formula & space group & method & colour CIELAB (L*) & colour CIELAB (a*) & colour CIELAB (b*) & colour CIELAB (C*) \\
\hline
GaCoTi & P-62m, No. 189 & r²SCAN & 80 & 0.00 & 0.00 & 0.00 \\